orthorhombic KCu3S3 (No. 69) was studied in r²SCAN+rVV10, where its conventional cell volume equals 1114 Å³ and its number of atoms in the cell equals 56.
ZrSe2 (P-3m1) was studied in PBE+D3(BJ), where its conventional cell volume (3 atoms) equals 72.95 Å³.
orthorhombic Ag2HgGeSe4 (No. 31) was studied in DFT (PBEsol), where its conventional cell volume equals 413.1 Å³ and its number of atoms in the cell equals 16.
orthorhombic CaThF6 (No. 65) was studied in r2SCAN meta-GGA, where its conventional cell volume equals 406.1 Å³ and its number of formula units Z equals 4.
Within DFT (PBEsol), monoclinic Pt5Ge2Si3 (No. 12) is found to have a conventional cell volume (20 atoms) of 321.3 Å³.
orthorhombic Fr4Au4SeS3 (No. 44) was studied in r²SCAN+rVV10, where its conventional cell volume equals 832.1 Å³, its number of formula units Z equals 2 and its volume per atom equals 34.67 Å³.
tetragonal MgLaPdSi2 (No. 119) was studied in DFT-LDA, where its conventional cell volume (10 atoms) equals 184.2 Å³.
Within r2SCAN meta-GGA, orthorhombic La3PdGe2 (No. 62) is found to have a conventional cell volume (Z = 4) of 659.3 Å³.